HSE06+D3 run on BiCdO2Cl (space group No. 62) finished: calculated least direct gap = 3.66 eV, density = 6.49 g/cm³, energy above competing phases = 30 meV/atom